## Ga8Se5S3 in P3m1, neutral Se vacancy (site 4 of 5), 48-atom cell, from the pure elements
optPBE-vdW results
remark: doubtful: it includes the strain energy of another functional's geometry
formation energy: 2.2 eV

## Y$_{3}$AgIn$_{3}$Ge$_{2}$ in P31m, Ag$_{i}^{0}$, 27-atom supercell, referenced to the pure elements
DFT (PBEsol) results
formation energy: 2.7 eV

## Sc$_{2}$ZrNiCu$_{2}$Al$_{3}$ in Amm2, C$_{i}^{0}$, 36-atom supercell, referenced to the pure elements
r2SCAN meta-GGA results
formation energy: 0.1 eV

## Ba$_{2}$IrPtGe in P4/nmm, Va$_{Pt}^{0}$, 30-atom supercell, referenced to the pure elements
r2SCAN meta-GGA results
formation energy: 1.3 eV

## Cs$_{2}$ZnS$_{2}$ in Ibam, O$_{i}^{0}$, 30-atom supercell, referenced to the pure elements
HSE06 hybrid DFT results
remark: doubtful: it includes the strain energy of another functional's geometry
formation energy: -0.9 eV

## TiNb$_{3}$C$_{3}$ in R3m, Va$_{C}^{0}$ (site 2 of 3), 28-atom supercell, referenced to the pure elements
r2SCAN meta-GGA results
formation energy: 1.8 eV

## Sr$_{2}$CaGa$_{2}$Ge$_{2}$ in Immm, Va$_{Ca}^{0}$, 35-atom supercell, referenced to the pure elements
DFT (PBEsol) results
formation energy: 2.9 eV

## Ta$_{4}$NiAl in P4/mcc, Va$_{Ta}^{0}$, 24-atom supercell, referenced to the pure elements
DFT (PBEsol) results
formation energy: 3.6 eV

## La$_{3}$Al$_{2}$O$_{7}$ in I4/mmm, Va$_{O}^{0}$, O-rich chemical potentials
r2SCAN meta-GGA results
formation energy: 6.4 eV

## Ta$_{4}$Nb$_{2}$TiC$_{7}$ in Cm, Ta$_{Nb}^{0}$ (site 2 of 2), 42-atom supercell, referenced to the pure elements
DFT-LDA results
remark: doubtful: it includes the strain energy of another functional's geometry
formation energy: -0.3 eV

## Y2TaPt9 in P4/mmm, neutral Ta-on-Pt antisite (site 4 of 4), 24-atom cell, from the pure elements
r2SCAN meta-GGA results
formation energy: 1.5 eV

## Sr$_{3}$CuIrO$_{6}$ in C2/c, Va$_{Cu}^{0}$, Cu-rich chemical potentials
r2SCAN meta-GGA results
formation energy: 0.7 eV

## Ni$_{13}$In$_{9}$ in C2/m, Va$_{In}^{0}$, Wyckoff position 2b (0, 0.5, 0), in the In-rich limit
r2SCAN meta-GGA results
remark: ends as Ni on In's site beside a vacancy of Ni
formation energy: 0.7 eV

## MgTi$_{4}$N$_{5}$ in Immm, Ti$_{Mg}^{0}$, 50-atom supercell, referenced to the pure elements
PET-OMAD-S (machine-learned potential) results
formation energy: -1.9 eV

## TiCoSi in Pnma, Va$_{Co}^{0}$, Co-rich chemical potentials
r2SCAN meta-GGA results
formation energy: 2.1 eV

## Hf$_{18}$Ti$_{19}$Si$_{17}$ in R3m, Va$_{Ti}^{0}$, Ti-rich chemical potentials
r2SCAN meta-GGA results
formation energy: 0.6 eV